At the DFT (PBEsol) level, AgCuNiSn (#216) shows a unit cell volume (Z = 4) of 237.1 Å³.
According to hybrid DFT (HSE06), Zr₄NbC₅ (#87) has a unit cell volume of 249.2 Å³ and a number of formula units Z of 2.
At the optPBE-vdW level, NaFePb₂O₆ (#146) (remark: doubtful) shows a unit cell volume (hexagonal axes, 30 atoms) of 394.3 Å³.
At the r²SCAN+D3(BJ) level, Bi₂O₂BrI (#99) shows a unit cell volume of 137.0 Å³ and a number of formula units Z of 1.
According to DFT (r2SCAN), GaCrSe₂ (#166) has a unit cell volume (hexagonal axes, Z = 3) of 247.6 Å³.
According to DFT (r2SCAN), Sr3TiRuO7 (I4mm) has a unit cell volume (24 atoms) of 311.8 Å³.
At the HISS level, Cu₂Al₅ (#12) shows a unit cell volume of 208.2 Å³, a number of atoms in the cell of 14 and a volume per atom of 14.87 Å³.
According to SevenNet-l3i5 (machine-learned potential), Cs3Rb2CuSb2 (R-3m) has a unit cell volume (hexagonal axes) of 1067 Å³ and a number of atoms in the cell of 24.
At the DFT (PBE) level, ZrGeSi₂N₄O₂ (#1) shows a unit cell volume of 143.5 Å³ and a number of formula units Z of 1.
According to r²SCAN+D3(BJ), YNaSSe (#65) has a unit cell volume (16 atoms) of 376.6 Å³.
At the DFT (PBE) level, rubidium auride (#221) shows a unit cell volume of 73.77 Å³ and a number of atoms in the cell of 2.
At the r²SCAN+D3(BJ)-ATM+SOC level, AgAuBr4 (C2/c) shows a unit cell volume of 675.8 Å³ and a number of atoms in the cell of 24.
At the DFT (r2SCAN) level, K₂Ta₃Se₉ (#8) shows a unit cell volume of 858.2 Å³, a number of formula units Z of 2 and a volume per atom of 30.65 Å³.
At the r²SCAN+rVV10 level, SiNOF5 (P1) shows a unit cell volume (8 atoms) of 103.2 Å³.
According to HSE06+D3, HfZr3S8 (R-3m) has a unit cell volume (hexagonal axes) of 849.3 Å³ and a number of formula units Z of 3.
According to optB86b-vdW, KPb2Se2Br (I4/mmm) has a unit cell volume of 374.4 Å³ and a number of atoms in the cell of 12.